[HSEsol] tetragonal Ga2GeSe (I-42d): cell volume = 371.8 Å³, number of formula units Z = 4
[HSE06] orthorhombic N2NiPb2 (Fmmm): cell volume (20 atoms) = 362.9 Å³
[SevenNet-0 (machine-learned potential)] CrZn4Ir4 (Cm): cell volume (18 atoms) = 255.6 Å³
[PBEsol] monoclinic BaCs2S4Zn2 (C2/m): cell volume (18 atoms) = 522.6 Å³, volume per atom = 29.03 Å³